[r2SCAN] FeCo2PdN (P4/mmm): cell volume V = 55.20 Å³, number of atoms in the cell = 5
[r2SCAN] Ca2Rh3Si (R-3m): cell volume V (hexagonal axes, 18 atoms) = 307.4 Å³
[MACE-MPA-0 (machine-learned potential)] Zr4S5Se3 (Cm): cell volume V = 613.0 Å³, number of formula units Z = 2, volume per atom = 25.54 Å³
[PBEsol] Cu2CdSnS2Se2 (P1): cell volume V (Z = 1) = 178.9 Å³